Computed values

Formula  Symmetry  Case  Method  m*_DOS (all valleys, 300 K) [mₑ]  Band-edge effective density of states at room temperature [×10¹⁹ per cm³]  S (model, 1e18 cm⁻³, 300 K) [μV K⁻¹]  Modelled peak thermoelectric power factor at room temperature [μW/(cm K²)]  Optical dielectric constant  Static dielectric constant
A-type Y2O3  P-3m1  electrons  PBEsol on HSE06 bands  1.3  3.6  -470  4.8  3.90  20.7